Computed values

Zn2MnSbO6 (P1) by r²SCAN+U shifted to the HSE06 gap -> n (λ = 589 nm, E at 64° to a) 2.02, principal index of refraction at λ = 589 nm with vibration direction 8° from c 2.19, n (λ = 589 nm, E at 27° to a) 2.23